At the DFT-r2SCAN level, CaPd5Au2 in I4/mmm, #139 shows a bulk modulus of 141 GPa.

According to r2SCAN+rVV10 with HSE06 band edges, the Sr2Sn(001) (Pnma)/LiCl(100) (Fm-3m) heterojunction has a valence offset (film less substrate) of 5.66 eV and a conduction offset (film less substrate) of -1.71 eV.

According to DFT-r2SCAN, the Nb3Zn3N(100) surface in Fd-3m, #227 has a work function of 3.37 eV.

According to DFT-HSE06, a Cl_C-As_Si pair in 4H-SiC has a net spin moment (charge +3) of 1 μB, a net spin moment (charge +2) of 0 μB, a net spin moment (charge +1) of 1 μB, a net spin moment (charge 0) of 0 μB and a net spin moment (charge -1) of 1 μB.

According to DFT-PBEsol, Y3InN in Pm-3m, #221 has a lowest optical phonon at the zone centre (negative if imaginary) of 114.0 cm⁻¹, an electron-phonon coupling constant λ of 0.197 and an electrons' mean free path at 300 K of 10.69 nm.

According to DFT-r2SCAN, Y2Ni2Ga in Cmmm, #65 has a shear modulus of 39.9 GPa, a Young's modulus of 104 GPa, a Poisson ratio of 0.31, a density of 6.40 g/cm³, a hydrostatic bulk modulus of 89.8 GPa and a universal anisotropy index of 0.55.

At the r2SCAN+rVV10 level, LiPaI4 in C2/m, #12 shows a magnetisation of 0.10 T.

At the r2SCAN with HSE06 band edges level, In_Ti in rutile TiO2 (at the defect's most favorable μ limit) (remark: further charges may be stable) shows a formation energy with Fermi level in mid gap of 0.79 eV.

At the r2SCAN+rVV10 with HSE06 band edges level, Ge_Se in Sc2GeSe4 in Fd-3m, #227 shows a transition level above valence band (+1/0) of 0.08 eV, a transition level below conduction band (+1/0) of 1.17 eV, a transition level above valence band (0/-1) of 0.51 eV, a transition level below conduction band (0/-1) of 0.74 eV, a transition level above valence band (-1/-2) of 0.66 eV and a transition level below conduction band (-1/-2) of 0.59 eV.

According to DFT-r2SCAN, LaPdPtIn2 in P4/nmm, #129 has a calculated band gap with spin-orbit coupling of 0.00 eV.

According to DFT-r2SCAN, N substituting for O (6-fold site) in A-type Y2O3 in P-3m1 (1 in 18) (remark: doubtful: differences from other cells or methods may come from unequal k-meshes, smearings or other settings) has a largest spin moment on one atom of 0.810 μB.

At the DFT-r2SCAN level, Th2Zn17-type Sm2Fe15Al2 shows an electrons per atom (filled shells, Sm 5d) of 2.5, a band centre from the Fermi level (filled shells, Sm 5d) of -2.16 eV, an electrons per atom (filled shells, Fe 3d) of 6.7, a band centre from the Fermi level (filled shells, Fe 3d) of -2.44 eV, an electrons per atom (filled shells, Al 3p) of 2.6 and a band centre from the Fermi level (filled shells, Al 3p) of -3.75 eV.

At the r2SCAN+rVV10 level, K2InGa3I6 in C2/m shows a mean Bader basin volume (K) of 22.2 Å³, a mean Bader basin volume (In) of 32.5 Å³, a mean Bader basin volume (Ga) of 25.3 Å³ and a mean Bader basin volume (I) of 51.4 Å³.

At the MACE-MPA-0 (machine-learned potential) level, La3Y3Zn3AlGa2 in Imm2, #44 shows a bulk modulus of 54 GPa.

According to DFT (LDA), Pb3CdS2Se2 in R3m (remark: doubtful: it includes the strain energy of another functional's geometry) has a formation energy of -0.53 eV/atom.

According to r2SCAN+rVV10, Na4VS4 in I-42m, #121 has an energy above hull of 88 meV/atom, a cohesive energy of 3.60 eV/atom and a density of 1.95 g/cm³.